Computed values

When BaSrTi2O6 (space group P4/mmm) is calculated with PET-OMat-S (machine-learned potential), the mean atomic volume is 12.7 Å3/atom. We ran r2SCAN on orthorhombic GeRb4SnZn2 (space group Amm2, orthorhombic) and found that its electronic band gap at the r2SCAN level without SOC is 0.63 eV. We ran r2SCAN on tetragonal AlFeSi (space group P4/nmm, tetragonal) and found that its theoretical density is 4.59 g/cm^3, its decomposition energy ΔE_d (compound minus competing phases) is 44 meV atom⁻¹, its cohesive energy per atom is 4.54 eV atom⁻¹ and its D(E_F) is 0.45 per eV per atom. We ran r2SCAN on L21 Fe2SiZr and found that its shear modulus of elasticity is 126 GPa, its modulus of elasticity in tension is 318 GPa, its Poisson ratio (ν) is 0.26, its theoretical density is 7.51 g/cm^3, its hydrostatic bulk modulus is 219 GPa and its universal anisotropy index (5G_V/G_R + K_V/K_R − 6) is 0.08. When rhombohedral cesium germanium bromide is calculated with r²SCAN+rVV10 and r²SCAN (remark: signs depend on the cell's orientation), the piezoelectric charge constant (d15) is -27.7 pC/N, the piezoelectric charge constant (d22) is 1.3 pC/N, the piezoelectric charge constant (d31) is -3.2 pC/N and the piezoelectric charge constant (d33) is -28.7 pC/N. When tetragonal CuGa4Rh3Sr2 (space group P-4m2, tetragonal) is calculated with r2SCAN, the Drude plasma energy ħΩ_p is 4.34 eV, the √⟨v_F²⟩ is 5.23 ×10⁵ m/s, the product of electrical resistivity ρ and carrier mean free path λ is 14.2 ×10⁻¹⁶ Ω m², the lowest plasma frequency ω_p is 3.20 eV, the ω_p,max is 4.81 eV and the resistivity scaling figure of merit ρλ for the best axis is 11.5 ×10⁻¹⁶ Ω m². We ran AFQMC on cohesion (with the RPA's size correction) on monoclinic KNaO4Zn3 (space group Cm, monoclinic) and found that its auxiliary-field QMC cohesive energy E_coh is 3.53 eV atom⁻¹ and its correlation fraction of the cohesive energy (E_coh^corr/E_coh) is 42 %. When tetragonal CoNi3Pt12 (space group P4/mmm, tetragonal) is calculated with r2SCAN, the μ_0M_s is 0.41 T.